First-principles data

Crystal  Symmetry  Theory  Remark  Result  experimental value
phosphonium bromide  P4/nmm  r2SCAN+rVV10  -  mass per unit volume 2.50 g/cc; formation energy with respect to competing phases -129 meV per atom; crystal binding energy relative to isolated atoms 2.62 eV atom⁻¹  density = 2.38 g/cm³
Mn₃As₂  Ibam  r2SCAN+rVV10, averaged at 300 K  -  ⟨mh*⟩ 1.53 m_e  -
Na₄Cu₃MnO₁₂  Cm  DFT (r2SCAN)  -  mass per unit volume 2.97 g/cc; crystal binding energy relative to isolated atoms 3.76 eV atom⁻¹; electronic DOS g(EF) 0.40 per eV per atom  -
Co₂CeB₂C  I4/mmm  DFT (r2SCAN)  -  magnetic moment per atom 0.00 μ_B/atom  -
CuLaSbCl  R3m  DFT-PBE  doubtful  orientationally averaged effective hole mass (harmonic average) 1.818 m_e  -
CoCuLi₂O₄  Imma  derived from harmonic phonons (r2SCAN+U, with PBEsol+U's Born charges)  -  volumetric specific heat at 298 K from r2SCAN+U harmonic phonons 3.70 MJ/(m³·K)  -
TmRbS₂  R3̄m  DFT-PBE  4f moments left out  magnetic moment per atom 0.00 μ_B/atom  -
FePrSi  P4/nmm  DFT (r2SCAN)  4f moments left out  magnetic moment per atom 0.00 μ_B/atom  -
NbHfB₄  Pmmm  DFT-PBEsol  -  mass per unit volume 9.270 g/cc; avg. NN distance rNN 2.013 Å; avg. distance from Hf to its 12 NNs 2.464 Å; avg. distance from Nb to its 12 NNs 2.457 Å  -
cadmium iodide  R3̄m  PBE+D3(BJ)  without LO-TO splitting  ω_max(Γ) 133 cm^-1  -
CaZrSe2  R-3m  r2SCAN, for the best-conducting or the mean polarisation  -  lowest plasmon energy (best-conducting or mean polarization) 11.62 eV  -
beta-GaS  P63/mmc  r2SCAN+rVV10 with independent particles and HSE06's gap, where absorption reaches 1 per μm  by direct transitions alone, 0.61 eV above the indirect gap  optical absorption edge taken at α = 1 μm⁻¹ 2.94 eV  -